Calculated properties

Ge2PdW [P21] by PET-OMat-S (machine-learned potential) -> conventional cell volume (Z = 2) 126.6 Å³